First-principles data

We ran DFT (r2SCAN) on c-zirconium(IV) nitride [I-43d] and found that its unit cell volume is 311.1 Å³, its number of formula units Z is 4 and its volume per atom is 11.11 Å³.
When NiPd [P-3m1] is calculated with CHGNet 0.3.0 (machine-learned potential), the unit-cell volume is 79.83 Å³ and the number of atoms in the cell is 6.
We ran DFT (r2SCAN) on La2Ni4In5 intermetallic [Fmmm] and found that its volume of the conventional unit cell is 933.2 Å³ and its number of formula units Z is 4.
We ran r2SCAN+D3(BJ)-ATM on MgCu2SiSe4 [Pmn2_1] and found that its unit cell volume is 346.8 Å³, its number of atoms in the cell is 16 and its volume per atom is 21.67 Å³.
When barium chromium vanadium oxide (BaCrV2O8) [P-3m1] is calculated with PET-OMat-S (machine-learned potential), the unit cell volume is 190.7 Å³, the number of atoms in the cell is 12 and the volume per atom is 15.89 Å³.
When Ca(ClO2)2 (calcium chlorite) [C2] is calculated with DFT (r2SCAN), the conventional cell volume is 240.2 Å³ and the number of formula units Z is 2.
We ran SevenNet-l3i5 (machine-learned potential) on TaNbVN3 [P3m1] and found that its unit cell volume is 121.3 Å³ and its number of atoms in the cell is 12.
We ran PET-OMat-S (machine-learned potential) on CaSn intermetallic [Cmcm] and found that its volume of the conventional unit cell is 246.4 Å³ and its number of formula units Z is 4.